{"compound": "Ge", "space_group": "#11", "method": "r2SCAN meta-GGA", "conventional cell volume [Å³]": 236.1, "number of atoms in the cell": 10}